Calculated properties

compound	space group	method	result
GaAl4NPAs3	#8	LC-ωPBE	unit-cell volume (Z = 2) 376.6 Å³
zinc metastannate	#62	PBEsol	unit-cell volume (20 atoms) 221.4 Å³; volume per atom 11.07 Å³
V2Ba3O3S4	#173	r2SCAN	unit-cell volume (24 atoms) 536.5 Å³
HgPbBaO2Cl2	#8	MACE-MPA-0 (machine-learned potential)	unit-cell volume (14 atoms) 348.5 Å³